Simulation summary

Compound	Symmetry	Method	Result
C₂₄H₃₄N₂O₁₀	P-1	HSE06 hybrid DFT	calculated direct gap Eg^dir 3.91 eV; calculated band-gap energy (incl. SOC) 3.91 eV
potassium vanadium selenide (KVSe₂)	R-3m	r2SCAN meta-GGA	calculated direct gap Eg^dir 0.47 eV
K2Co3F8	C2/m	HSE06 hybrid DFT	calculated direct gap Eg^dir 4.93 eV
rubidium gallium bromide (RbGa₃Br₈)	C2/m	HSE06 hybrid DFT	calculated direct gap Eg^dir 4.10 eV; calculated band-gap energy (incl. SOC) 4.04 eV